Crystal	Space group	Functional	Result
SrCd$_{11}$	I4$_{1}$/amd	DFT (r2SCAN)	shortest Cd–Cd bond length 2.90 Å; minimum strontium–cadmium bond distance d$_{min}$ 3.66 Å
HfCr$_{3}$Ge$_{2}$	P6$_{3}$/mmc	DFT (r2SCAN)	minimum chromium–germanium bond distance d$_{min}$ 2.49 Å; shortest Cr–Cr bond length 2.54 Å; minimum hafnium–germanium bond distance d$_{min}$ 2.81 Å
Fr$_{2}$NaAcF$_{6}$	Fm$\bar{3}$m	DFT (r2SCAN)	minimum sodium–fluorine bond distance d$_{min}$ 2.33 Å; minimum actinium–fluorine bond distance d$_{min}$ 2.40 Å; minimum francium–fluorine bond distance d$_{min}$ 3.34 Å
MgAu5In2	I4/mmm	DFT (r2SCAN)	shortest Au–Au bond length 2.86 Å; minimum magnesium–gold bond distance d$_{min}$ 2.86 Å; minimum gold–indium bond distance d$_{min}$ 2.92 Å
ZrTiCuZn	Pma2	DFT (r2SCAN)	minimum titanium–copper bond distance d$_{min}$ 2.56 Å; minimum titanium–zinc bond distance d$_{min}$ 2.71 Å; minimum zirconium–copper bond distance d$_{min}$ 2.75 Å
SrPt$_{2}$In$_{2}$	I4/mmm	DFT (r2SCAN)	shortest Pt–Pt bond length 2.62 Å; minimum platinum–indium bond distance d$_{min}$ 2.74 Å; minimum strontium–platinum bond distance d$_{min}$ 3.41 Å
Tutton salt Tl$_{2}$Ni(SeO$_{4}$)$_{2}$·6H$_{2}$O	-	r2SCAN+U	minimum hydrogen–oxygen bond distance d$_{min}$ 0.98 Å; minimum selenium–oxygen bond distance d$_{min}$ 1.64 Å; minimum nickel–oxygen bond distance d$_{min}$ 2.03 Å; minimum thallium–oxygen bond distance d$_{min}$ 2.79 Å
Sc$_{3}$Pt$_{4}$In$_{4}$	Immm	DFT (r2SCAN)	minimum platinum–indium bond distance d$_{min}$ 2.74 Å; minimum scandium–platinum bond distance d$_{min}$ 2.83 Å
RbKAu2S2	Amm2	r2SCAN+rVV10	minimum gold–sulfur bond distance d$_{min}$ 2.32 Å; minimum potassium–sulfur bond distance d$_{min}$ 3.26 Å; minimum rubidium–sulfur bond distance d$_{min}$ 3.28 Å
BaH$_{6}$F$_{8}$	P$\bar{6}$2c	DFT (r2SCAN)	minimum hydrogen–fluorine bond distance d$_{min}$ 1.00 Å; minimum barium–fluorine bond distance d$_{min}$ 2.83 Å
MnPd$_{7}$Ge$_{2}$	I4/mmm	DFT (r2SCAN)	minimum palladium–germanium bond distance d$_{min}$ 2.47 Å; minimum manganese–palladium bond distance d$_{min}$ 2.79 Å; shortest Pd–Pd bond length 2.79 Å
ZnGe$_{2}$As$_{3}$	Cc	DFT (r2SCAN)	minimum germanium–arsenic bond distance d$_{min}$ 2.45 Å; minimum zinc–arsenic bond distance d$_{min}$ 2.46 Å
NaLiTe	Pnma	r2SCAN+rVV10	minimum lithium–tellurium bond distance d$_{min}$ 2.80 Å; minimum sodium–tellurium bond distance d$_{min}$ 3.13 Å
SrCa$_{2}$Au$_{2}$	P4/mbm	DFT (r2SCAN)	shortest Au–Au bond length 3.03 Å; minimum calcium–gold bond distance d$_{min}$ 3.18 Å; minimum strontium–gold bond distance d$_{min}$ 3.20 Å
Cu$_{3}$PdCl$_{8}$	C2/m	r2SCAN+U+rVV10	minimum copper–chlorine bond distance d$_{min}$ 2.27 Å; minimum palladium–chlorine bond distance d$_{min}$ 2.31 Å
ZrNiGe half-Heusler	-	DFT (r2SCAN)	minimum nickel–germanium bond distance d$_{min}$ 2.54 Å; minimum zirconium–nickel bond distance d$_{min}$ 2.54 Å
KHgAuS2	P2/c	r2SCAN+rVV10	minimum gold–sulfur bond distance d$_{min}$ 2.31 Å; minimum mercury–sulfur bond distance d$_{min}$ 2.63 Å; minimum potassium–sulfur bond distance d$_{min}$ 3.18 Å
Sr$_{7}$Al$_{4}$Sn$_{9}$	Fmm2	DFT (r2SCAN)	minimum aluminum–tin bond distance d$_{min}$ 2.58 Å; minimum strontium–tin bond distance d$_{min}$ 3.21 Å
Ti3Cu2Zn	P2/m	DFT (r2SCAN)	minimum titanium–copper bond distance d$_{min}$ 2.64 Å; minimum copper–zinc bond distance d$_{min}$ 2.67 Å
CaEuTi2N4	Pmm2	DFT (r2SCAN)	minimum titanium–nitrogen bond distance d$_{min}$ 1.85 Å; minimum calcium–nitrogen bond distance d$_{min}$ 2.41 Å; minimum europium–nitrogen bond distance d$_{min}$ 2.42 Å
NiTiVS4	Imma	DFT (r2SCAN)	minimum nickel–sulfur bond distance d$_{min}$ 2.19 Å; minimum vanadium–sulfur bond distance d$_{min}$ 2.41 Å; minimum titanium–sulfur bond distance d$_{min}$ 2.44 Å
SnS$_{2}$	R$\bar{3}$m	r2SCAN+rVV10	minimum tin–sulfur bond distance d$_{min}$ 2.57 Å
RbNpIrO$_{6}$	Imma	DFT (r2SCAN)	minimum iridium–oxygen bond distance d$_{min}$ 1.86 Å; minimum neptunium–oxygen bond distance d$_{min}$ 2.04 Å; minimum rubidium–oxygen bond distance d$_{min}$ 3.23 Å
Fe$_{3}$O$_{2}$F$_{4}$	C2/m	r2SCAN+U	minimum iron–oxygen bond distance d$_{min}$ 1.90 Å; minimum iron–fluorine bond distance d$_{min}$ 2.00 Å
ZrCu$_{2}$Al$_{2}$	P4/nmm	DFT (r2SCAN)	minimum copper–aluminum bond distance d$_{min}$ 2.28 Å; minimum zirconium–copper bond distance d$_{min}$ 3.00 Å
ordered HfPtSn$_{0.5}$Ge$_{0.5}$	Pm	DFT (r2SCAN)	minimum hafnium–platinum bond distance d$_{min}$ 2.64 Å; minimum platinum–germanium bond distance d$_{min}$ 2.65 Å; minimum platinum–tin bond distance d$_{min}$ 2.71 Å
CsVF4	P2/c	r2SCAN+U	minimum vanadium–fluorine bond distance d$_{min}$ 1.88 Å; minimum cesium–fluorine bond distance d$_{min}$ 3.04 Å
La2SnBr8	C2/m	r2SCAN+rVV10	minimum lanthanum–bromine bond distance d$_{min}$ 2.94 Å; minimum tin–bromine bond distance d$_{min}$ 2.95 Å
TiNiAl$_{2}$	P4/mmm	DFT (r2SCAN)	minimum nickel–aluminum bond distance d$_{min}$ 2.70 Å; minimum titanium–aluminum bond distance d$_{min}$ 2.70 Å
SrPb$_{2}$PtO$_{6}$	P2$_{1}$/c	DFT (r2SCAN)	minimum platinum–oxygen bond distance d$_{min}$ 1.98 Å; minimum lead–oxygen bond distance d$_{min}$ 2.32 Å; minimum strontium–oxygen bond distance d$_{min}$ 2.41 Å
Y$_{5}$ZrZn$_{6}$	Cmmm	DFT (r2SCAN)	minimum zirconium–zinc bond distance d$_{min}$ 2.94 Å; minimum yttrium–zinc bond distance d$_{min}$ 3.00 Å
Ca3MgPd2	Immm	DFT (r2SCAN)	minimum calcium–palladium bond distance d$_{min}$ 2.89 Å; minimum magnesium–palladium bond distance d$_{min}$ 2.93 Å